Computed values

Q: What does DFT-r2SCAN give for Li2YPuS4 [P2/m]?
A: The avg. Bader vol. (Li) is 4.0 Å^3, the avg. Bader vol. (Y) is 14.3 Å^3, the avg. Bader vol. (Pu) is 19.9 Å^3 and the avg. Bader vol. (S) is 31.4 Å^3.

Task: estimate the DFT-r2SCAN result for YCu2Ga5 [Immm].
Answer: avg. Bader vol. (Y) 16.9 Å^3, avg. Bader vol. (Cu) 15.4 Å^3 and avg. Bader vol. (Ga) 17.1 Å^3

Q: What does DFT-r2SCAN give for Cm(CO3)F [P-62m]?
A: The mean atomic basin volume of curium from Bader analysis is 16.1 Å^3, the avg. Bader vol. (C) is 3.0 Å^3, the avg. Bader vol. (O) is 13.1 Å^3 and the avg. Bader vol. (F) is 11.9 Å^3.

Task: estimate the DFT-r2SCAN result for dimolybdenum nitride [Pmm2].
Answer: avg. Bader vol. (Mo) 13.5 Å^3 and avg. Bader vol. (N) 8.9 Å^3

Q: What does DFT-r2SCAN give for ScAgGa2 [Cmcm]?
A: The avg. Bader vol. (Sc) is 12.3 Å^3, the avg. Bader vol. (Ag) is 21.1 Å^3 and the avg. Bader vol. (Ga) is 18.8 Å^3.

Q: What does DFT-r2SCAN give for Ba2MgPd4Ge3 [P-4m2]?
A: The avg. Bader vol. (Ba) is 24.9 Å^3, the avg. Bader vol. (Mg) is 7.2 Å^3, the avg. Bader vol. (Pd) is 23.9 Å^3 and the avg. Bader vol. (Ge) is 20.4 Å^3.

Task: estimate the DFT-r2SCAN result for SrAg2AlS4 [I222].
Answer: avg. Bader vol. (Ag) 19.8 Å^3, avg. Bader vol. (Sr) 18.8 Å^3, avg. Bader vol. (Al) 5.0 Å^3 and avg. Bader vol. (S) 27.5 Å^3

Q: What does DFT-r2SCAN give for Sr2Co5B4 [Fmmm]?
A: The avg. Bader vol. (Sr) is 15.6 Å^3, the avg. Bader vol. (Co) is 12.2 Å^3 and the avg. Bader vol. (B) is 9.8 Å^3.

Q: What does r2SCAN+rVV10 give for (H3O)VF6 [P-1]?
A: The avg. Bader vol. (V) is 5.7 Å^3, the avg. Bader vol. (O) is 15.6 Å^3, the avg. Bader vol. (H) is 1.2 Å^3 and the avg. Bader vol. (F) is 13.9 Å^3.

Task: estimate the DFT-r2SCAN result for Sc2CoP [P21/m].
Answer: avg. Bader vol. (Sc) 11.2 Å^3, avg. Bader vol. (Co) 20.0 Å^3 and avg. Bader vol. (P) 23.3 Å^3

Task: estimate the DFT-r2SCAN result for Sc2CoSi3 [Cm].
Answer: avg. Bader vol. (Sc) 10.8 Å^3, avg. Bader vol. (Co) 15.8 Å^3 and avg. Bader vol. (Si) 18.1 Å^3

Q: What does r2SCAN+rVV10 give for EuY2Se4 [Pnma]?
A: The avg. Bader vol. (Eu) is 20.9 Å^3, the avg. Bader vol. (Y) is 15.1 Å^3 and the avg. Bader vol. (Se) is 34.4 Å^3.

Task: estimate the DFT-r2SCAN result for Y2AgGa3 [Cm].
Answer: avg. Bader vol. (Y) 16.6 Å^3, avg. Bader vol. (Ag) 23.7 Å^3 and avg. Bader vol. (Ga) 22.2 Å^3

Task: estimate the DFT-r2SCAN result for Sc8Fe2Pt [C2/m].
Answer: avg. Bader vol. (Sc) 14.6 Å^3, avg. Bader vol. (Fe) 34.5 Å^3 and avg. Bader vol. (Pt) 41.3 Å^3

Task: estimate the DFT-r2SCAN result for LaNi2GaAs [P4/nmm].
Answer: avg. Bader vol. (La) 20.4 Å^3, avg. Bader vol. (Ni) 14.3 Å^3, avg. Bader vol. (Ga) 16.3 Å^3 and avg. Bader vol. (As) 19.6 Å^3

Q: What does DFT-r2SCAN give for P3Te2O12 [R-3]?
A: The avg. Bader vol. (P) is 2.9 Å^3, the avg. Bader vol. (Te) is 12.7 Å^3 and the avg. Bader vol. (O) is 16.2 Å^3.